Computed values

## YCu₂Sb₂O₄Se₂ in I4/mmm, tetragonal
r2SCAN+rVV10 results
heat of formation: -1.6 eV/atom

## YCuMgSe₃ in P2₁/m, monoclinic, temp. 300 K
DFT (r2SCAN) results
force from third-order IFCs as % of that from second-order IFCs at classical thermal displacements: 21
100 × τ_4ph⁻¹/τ_total⁻¹ for heat-carrying modes: 9
percentage of κ_lat carried by phonon coherences: 14

## CePd₂Ge in Pnma, orthorhombic
DFT (r2SCAN) results
nearest-neighbour bond length d(Pd–Ge): 2.55 Å
nearest-neighbour bond length d(Ce–Pd): 3.05 Å

## WGe₅C₆ in C222, orthorhombic, at p = 6 GPa
DFT (PBEsol) results
calculated VBM–CBM gap: 0.0 eV

## LaNb₂Fe₉ in R3̄m, rhombohedral
DFT (r2SCAN) results
density of states at the Fermi energy: 0.75 per eV per atom

## GaCr₄Se₈ in F4̄3m, cubic
DFT (r2SCAN) results
avg. on-site spring constant k of Ga: 137 N/m
avg. on-site spring constant k of Cr: 138 N/m
avg. on-site spring constant k of Se: 121 N/m

## Sr₄GaTaO₈ in Cmmm, orthorhombic, temp. 300 K
DFT (r2SCAN) results
phonon frequency at 50% of cumulative κ_lat (grain size 100 nm): 112 cm^-1
phonon frequency at 90% of cumulative κ_lat (grain size 100 nm): 358 cm^-1

## CrB-type ScSi in Cmcm, orthorhombic
DFT (r2SCAN) results
unscreened intraband plasma energy: 4.00 eV
minimum Drude plasma frequency over polarization directions: 2.37 eV
energy of the lowest plasmon mode: 16.32 eV
solar absorptance αs (opaque): 50 %
VLT (10 nm film): 31 %
spectral width of the indefinite-permittivity range: 0.42 eV